Calculated properties

formula	symmetry	method	remark	total magnetic moment per formula unit [μB]
Pb₂InO₃Br	P222₁, no. 17	r2SCAN+rVV10	-	0.00
sodium barium vanadium fluoride NaBaVF₆	P312, no. 149	r2SCAN+U	-	2.00
tantalum ruthenium silicide TaRu₅Si₄	P4/mmm, no. 123	DFT (r2SCAN)	-	0.00
LiFeF4	Cmmm	DFT-PBE	not the ground state	5.00
Cd5Te4Cl2	P42/nmc	r2SCAN+rVV10	-	0.00
KAlSiS₄	I-4, no. 82	DFT-PBE	-	0.00
FeRhNi intermetallic	I4mm, no. 107	MN15-L	-	4.57
MnGeCl₄	C2/m, no. 12	DFT (LDA)	other calculations of this phase find no net moment	5.00
CsCu3Co4Mn2O12	P-1	r2SCAN+U	the magnetic order is undecided	6.00
cadmium gallium bismuth selenide CdGaBiSe	P6₃mc, no. 186	r2SCAN+D4	-	0.00
alpha-TiBr₃	-	DFT (LDA)	other calculations of this phase find no net moment	1.0
iron nickel silicide Fe₅Ni₄Si₃	Imm2, no. 44	HISS	another spin order may be lower	16.64
Ba3MgFe2O9	P-3m1	r2SCAN+U	-	6.37
Li3Ni4Zn4Ga5	P-43m	DFT (r2SCAN)	-	0.00
Mg₂Zr₅C₃N₃	R3m, no. 160	DFT (r2SCAN)	-	0.00
cesium gadolinium yttrium telluride Cs₂GdYTe₄	P-3m1, no. 164	r2SCAN+rVV10	-	0.00
gallium aluminum arsenide GaAl₃As₄	I-42m, no. 121	hybrid DFT (HSE06)	-	0.00
NiCu intermetallic	Pmmn, no. 59	RPBE	-	0.38
Cd₂(HCO₂)₃(OH)	P1, no. 1	DFT (r2SCAN)	-	0.00
CeHO	R-3m	DFT (r2SCAN)	-	0.00
Mg12SeS22	P3	hybrid DFT (HSE06)	-	0.00
antiperovskite Ni₃InN	-	DFT (r2SCAN)	-	0.00
Ti₂V₄CN₅	P3m1, no. 156	TM	another spin order may be lower	1.82
Gd₂Pd₂In intermetallic	P4/mbm, no. 127	DFT (r2SCAN)	-	0.00
FeNi intermetallic	R-3m, no. 166	rVV10	-	3.06
GaMo₄Te₄Se₄	F-43m, no. 216	DFT-PBE	-	1.00
barium lanthanum rhenium oxide Ba₂LaReO₆	Fm-3m, no. 225	DFT (r2SCAN)	the magnetic order is undecided	2.0
rubidium cobalt oxide RbCo₃O₆	C2/m, no. 12	DFT-PBEsol	other calculations of this phase find no net moment	2.0
Mo2VC	P63/mmc	r2SCAN+D3(BJ)	another spin order may be lower	0.81
magnesium iron oxide Mg₄FeO₅	P-1, no. 2	r2SCAN+U	-	0.00
Sc₄Ir₇Ga₆ intermetallic	Im-3m, no. 229	r2SCAN+rVV10	-	0.00
Sc₄MnAl₃ intermetallic	P4/mmm, no. 123	DFT (r2SCAN)	another spin order may be lower	2.82